monoclinic WMoO6 (Pc) by DFT-r2SCAN → cell volume 211.2 Å³, number of formula units Z 2
trigonal Ba2ScAl3O8 (P3) by MACE-MPA-0 (machine-learned potential) → cell volume (14 atoms) 229.1 Å³
orthorhombic TiNiSi by PET-MAD-S 1.6 (machine-learned potential) → cell volume 156.1 Å³, number of atoms in the cell 12
hexagonal NbTiS4 (P-6m2) by PBE+D3(BJ) → cell volume 110.8 Å³, number of formula units Z 1
orthorhombic C12H24Si3 (Fdd2) by r2SCAN+rVV10 → cell volume (312 atoms) 3201 Å³, volume per atom 10.26 Å³
tetragonal Ta2Se (P4/nmm) by BEEF-vdW → cell volume 118.8 Å³, number of formula units Z 2
hexagonal K2NbVS4 (P-6m2) by DFT-r2SCAN → cell volume (Z = 1) 155.2 Å³, volume per atom 19.41 Å³
C40 TaSi2 (P6222) by r2SCAN+rVV10 → cell volume 129.1 Å³, number of formula units Z 3
orthorhombic Ba2SiO4 (Pnma) by r2SCAN+rVV10 → cell volume 440.4 Å³, number of atoms in the cell 28
tetragonal Fe3Pt12Al (P4/mmm) by DFT-HSE06 (remark: doubtful) → cell volume (16 atoms) 234.6 Å³
LaGeBi2 (P4/mmm) by r2SCAN+rVV10 → cell volume (4 atoms) 112.0 Å³
hexagonal NaAlBiH (P6_3mc) by DFT-PBEsol → cell volume (8 atoms) 185.3 Å³
cubic LiMnCoGe (F-43m) by DFT-r2SCAN → cell volume (Z = 4) 190.2 Å³, volume per atom 11.89 Å³
tetragonal Ta4WMo5 (P4/mmm) by DFT-PBEsol → cell volume 161.6 Å³, number of formula units Z 1
cubic Sc12Ni6Si (Im-3) by DFT-r2SCAN → cell volume 712.1 Å³, number of atoms in the cell 38, volume per atom 18.74 Å³
tetragonal MgTaSb (P4/nmm) by MS-B86bl → cell volume (Z = 2) 127.2 Å³